Calculations on HoVO3 in Pnma with r2SCAN+U yield a bulk modulus of 206 GPa. With DFT (r2SCAN), we obtain for Pd6Zn2As in P42/mnm a field gradient Vzz (Zn) of -2.59 ×10²¹ V/m², a field gradient's asymmetry (Zn) of 0.80, a quadrupole coupling size (Zn) of 7.63 MHz, a highest NQR line (Zn) of 2.08 MHz, a field gradient Vzz (As) of 3.59 ×10²¹ V/m² and a field gradient's asymmetry (As) of 0.69. With HSE06+D3, we obtain for hcp argon in P63/mmc a lowest optical phonon at the zone centre (negative if imaginary) of 37.65 cm⁻¹. With r2SCAN+rVV10, we obtain for Ba3IrCl2 in C2/m an absorption of a small sphere in water (400 to 700 nm) of 11 μm²/μm³ and an absorption of a small sphere in water (700 to 1350 nm) of 4.1 μm²/μm³. Calculations on the Ruddlesden-Popper Sr2FeO4(110) surface (half a layer of O termination above Sr2FeO2) with DFT (r2SCAN) yield a moment within spheres of topmost atoms (Fe) of 2.86 μB. With r2SCAN with HSE06 band edges, we obtain for the tantalum interstitial in β-trisilicon tetranitride (optimal growth conditions for forming the defect) a formation energy with Fermi level at valence band top (charge +1) of 4.12 eV and a formation energy with Fermi level at valence band top (charge 0) of 7.81 eV. With DFT (r2SCAN), we obtain for the (210) surface of TaSe4 in P4/mcc (ending in Se over Se, Se and Se) an outer atoms move out from slab middle (Se) of -0.32 Å. With HSE06+D3(BJ), we obtain for alpha-mercury(II) sulfide (+0.8% (11-20) biaxial strain) a computed band gap of 2.15 eV. In the lab, unstrained HgS (cinnabar (alpha), P3121) shows a band gap of 2.1 eV (direct). Calculations on Sc3Mg2Pd4 in P-3m1 with DFT (r2SCAN) yield a reflectance (450 nm) of 41 %, a reflectance (550 nm) of 43 %, a reflectance (633 nm) of 55 % and a reflectance (650 nm) of 57 %. With hybrid DFT (HSE06), we obtain for C11H18O3 in P21 a computed least direct gap of 5.78 eV and a computed band gap with spin-orbit coupling of 5.67 eV. Calculations on Ba2PdZn2 in C2/m with DFT (r2SCAN) yield a mean Bader basin volume (Ba) of 31.2 Å³, a mean Bader basin volume (Pd) of 30.2 Å³ and a mean Bader basin volume (Zn) of 29.3 Å³. With hybrid DFT (HSE06), we obtain for a substitutional silicon impurity at the arsenic site in As1 Bi1 Ir2 Ti2 in Pm (site 1a: 0.99 0 0.51) a transition level above valence band (0/-1) of 0.01 eV and a transition level below conduction band (0/-1) of 1.23 eV. Calculations on cadmium orthovanadate in Cmce with hybrid DFT (HSE06) yield a computed least direct gap of 4.43 eV and a computed band gap with spin-orbit coupling of 4.27 eV. With r2SCAN+rVV10, we obtain for Ba4As in Cm a states at the Fermi level of 0.41 per eV per atom. With r2SCAN+rVV10, we obtain for C24H24N2O8 in P-1 an electron mass (at 17° from the normal to the ac plane) of 2.8 m_e and an electron mass (at 16° from a) of 3.8 m_e. Calculations on Mn2 Nb1 O12 V3 in P1 with hybrid DFT (HSE06) yield a sizes of the largest moments within atomic spheres (Mn) of 4.16 μB and a sizes of the largest moments within atomic spheres (V) of 0.12 μB. Calculations on fcc palladium monohydride with revPBE yield an isotropic shear modulus of 34.7 GPa, an isotropic Young's modulus of 97.2 GPa, an isotropic Poisson's ratio of 0.401, an elastic constant C11 of 184 GPa, an elastic constant C12 of 153 GPa and an elastic constant C13 of 153 GPa. Calculations on vanadium oxide dichloride in C2/m with hybrid DFT (HSE06) yield a largest spin moment on one atom of 1.071 μB. With PBE0, we obtain for Cd1 Cu1 Ga1 S3 in Cm (-1.5% (001) biaxial strain) a computed band gap of 2.15 eV. With r2SCAN + spin-orbit coupling, we obtain for strontium pyroniobate in Cmcm a r2SCAN gap with the coupling of 2.83 eV. Experiment gives Sr2Nb2O7 ((110) layered perovskite, Cmc21) a band gap of 4.1 eV. Calculations on a neutral Ba vacancy in Ba5Ta2O9(O2) in C2/c (site 8f at 0.01 0.16 0.48, Ba-rich) with DFT (r2SCAN) yield a unrelaxed formation energy of 8.04 eV. With MACE-MPA-0 (machine-learned potential), we obtain for Ca1 O4 Sr1 Ti1 in Cmcm (keeping the SrCaGeO4 lattice) a shear modulus (Hill average) of 75.26 GPa, a Young's modulus (Hill average) of 195.9 GPa, a Poisson's ratio (Hill average) of 0.302, a longitudinal speed of sound in a polycrystal of 7.727 km/s, a transverse speed of sound in a polycrystal of 4.117 km/s and an elastic Debye temperature of 585.5 K. Calculations on Y2Ni2In in Immm with PET-OMat-S (machine-learned potential) yield a lowest optical phonon at the zone centre (negative if imaginary) of 96.61 cm⁻¹. Calculations on Fe4 Mn3 O24 V6 in P-1 with r2SCAN+U yield a net moment of 0.00 μB/atom.